DFT results

At the r²SCAN level, triclinic BaTi₆O₁₃ (P1̄) shows a unit cell volume (40 atoms) of 460.4 Å³ and a volume per atom of 11.51 Å³.
At the r2SCAN+rVV10 level, monoclinic NaBi₅Nb₄O₁₈ (Cm) shows a cell volume of 743.1 Å³ and a number of formula units Z of 2.
According to EAM (force field), NiCu2 (P-3m1) has a unit cell volume of 34.79 Å³ and a number of atoms in the cell of 3.
According to r2SCAN+rVV10, Pd3P2S8 (P-3m1) has a volume of the conventional unit cell of 297.1 Å³, a number of atoms in the cell of 13 and a volume per atom of 22.85 Å³.
According to GGA-PBE, orthorhombic Sr₂CoAg (Pnma) has a cell volume V of 470.1 Å³ and a number of formula units Z of 4.
At the GGA-PBEsol level, monoclinic Si₄SnGe₃ (Pm) shows a conventional cell volume of 186.7 Å³ and a number of formula units Z of 1.
At the SevenNet-0 (machine-learned potential) level, tetragonal FePt₃ (P4/mmm) shows a volume of the conventional unit cell of 58.46 Å³, a number of formula units Z of 1 and a volume per atom of 14.62 Å³.
At the GGA-PBEsol level, rock salt ScAs shows a volume of the unit cell (Z = 4) of 159.0 Å³.
According to r2SCAN+rVV10, AuAsTe (Ima2) has a volume of the unit cell (Z = 4) of 307.1 Å³.
At the GGA-PBEsol level, cubic K₃LaCl₆ (Fm3̄m) shows a conventional cell volume (40 atoms) of 1446 Å³ and a volume per atom of 36.16 Å³.
According to r²SCAN, Ag2Ga2SeS3 (P1) has a unit cell volume of 357.4 Å³ and a number of formula units Z of 2.
At the r²SCAN level, hexagonal BaB₂ (P6₃/mmc) shows a volume of the unit cell (Z = 2) of 140.6 Å³.